Formula, Space group, Functional, Magnetization M [μB per atom]
CaCuSi, P63/mmc, DFT-LDA, 0.0
Y₃Sc₃ReTe₂, "P-62m, no. 189", DFT (PBE), 0.0